Simulation summary

spinel CrFeZnO₄ in Imma, No. 74 by r²SCAN, Reuss's bound at 300 K => B_R (300 K, r2SCAN) 185.3 GPa